DFT results

According to r2SCAN, Pt3Ag5 [R-3m, no. 166] has a formation energy from the elements of 0.0 eV per atom.
At the SOGGA level, MgZn2Be3As3H3 [R3] shows a formation energy from the elements of 0.0 eV per atom.
According to r2SCAN, CaAu2Zn3 [C2/m, no. 12] has a formation energy from the elements of -0.4 eV per atom.
According to r²SCAN+rVV10, Ba6PtSb2 [P-62m, no. 189] has a formation energy from the elements of -0.9 eV per atom.
According to HSEsol, HgGe5Si2SbAs [Imm2] has a formation energy from the elements of 0.1 eV per atom.
At the r2SCAN level, GaPOS3 [P1, no. 1] shows a formation energy from the elements of -0.9 eV per atom.
According to r2SCAN, La2Pt4AgSn3 [P-4m2, no. 115] has a formation energy from the elements of -0.9 eV per atom.
According to TM, RuCo8 [I4/mmm] (remark: doubtful: it includes the strain energy of another functional's geometry) has a formation energy from the elements of 0.1 eV per atom.
According to r2SCAN, Mg2Cu3Ga2 [C2/m, no. 12] has a formation energy from the elements of -0.1 eV per atom.
At the PET-OMat-S (machine-learned potential) level, Ni2BC [Cc, no. 9] shows a formation energy from the elements of 0.2 eV per atom.
At the r²SCAN-L level, a two-dimensional (2D) nanosheet of W2S3Te [C2/m, no. 12] (1-layer-thick film) (remark: doubtful: it includes the strain energy of another functional's geometry) shows a formation energy from the elements of -0.7 eV per atom.
According to r2SCAN, La2Pd4Pt3 [Fmmm, no. 69] has a formation energy from the elements of -0.8 eV per atom.
According to r²SCAN+rVV10, KMnO4 [P21/c, no. 14] has a formation energy from the elements of -1.6 eV per atom. Experiment gives KMnO4 (Pnma) a formation enthalpy of -837.2 kJ/mol, or -1.446 eV/atom (298.15 K).
According to r2SCAN, K2MgSiO4 [Pca21, no. 29] has a formation energy from the elements of -2.7 eV per atom.
At the rev-vdW-DF2 level, NbSnS2Se2 [C2/m, no. 12] shows a formation energy from the elements of -0.7 eV per atom.
According to r2SCAN, Ag2B4O7 [P-1, no. 2] has a formation energy from the elements of -2.0 eV per atom.
At the r2SCAN level, CdZnGe2P4 [I-4] shows a formation energy from the elements of -0.2 eV per atom.
At the PBEsol level, Hf4CoAg [F-43m, no. 216] shows a formation energy from the elements of -0.2 eV per atom.
According to r²SCAN+U, Tl2Ni3F8 [R-3m, no. 166] has a formation energy from the elements of -2.2 eV per atom.
At the r2SCAN level, NaSr5Zn6O12 [Pm] shows a formation energy from the elements of -2.1 eV per atom.
At the r2SCAN level, LuRhZn4 [F-43m, no. 216] shows a formation energy from the elements of -0.5 eV per atom.
At the r2SCAN level, Zr2N2Te [Immm, no. 71] shows a formation energy from the elements of -1.7 eV per atom.
According to r2SCAN, BaPtCuGa5 [Imm2, no. 44] has a formation energy from the elements of -0.5 eV per atom.
At the r²SCAN+rVV10 level, a disordered solid solution of Zn0.104Mg0.896Se [P63mc, no. 186] shows a formation energy from the elements of -1.4 eV per atom.